First-principles data

monoclinic NbSb2 (20-1) deposited on rhombohedral AgScO2 (01-12) was studied in r²SCAN+rVV10 with HSE06 band edges (remark: this method failed a lab check: a barrier's change between two metals on one substrate), where its barrier height Φ_Bn equals 1.18 eV and its barrier height Φ_Bp equals 2.34 eV.